Q: What does r²SCAN with HSE06 band edges give for As vacancy in chalcopyrite MgSiAs2 (I-42d)?
A: The (0/-1) thermodynamic transition level above the valence band edge is 1.01 eV and the (0/-1) thermodynamic transition level below the conduction band edge is 0.80 eV.

Task: estimate the PBE0 result for Ge on Ga's site next to N on O's site in beta-Ga2O3 (C2/m) (remark: Ge_Ga–N_O(+5) is lower with its parts further apart; Ge_Ga–N_O(+5) may not be converged; the host may rearrange around Ge_Ga–N_O(+3)).
Answer: (+5/+3) thermodynamic transition level above the valence band edge 0.94 eV

Task: estimate the HSE06 result for a missing selenium atom (v_Se) in ZnCdSe2 (I-42d) (remark: further charges may be stable).
Answer: (+2/0) thermodynamic transition level above the valence band edge 1.12 eV and (+2/0) thermodynamic transition level below the conduction band edge 0.78 eV

Q: What does r²SCAN with HSE06 band edges give for a substitutional silicon impurity at the boron site (Si_B) in triclinic dimagnesium diborate (site 2i at 0.2 0.68 0.36)?
A: The (+1/-1) thermodynamic transition level above the valence band edge is 4.48 eV and the (+1/-1) thermodynamic transition level below the conduction band edge is 2.70 eV.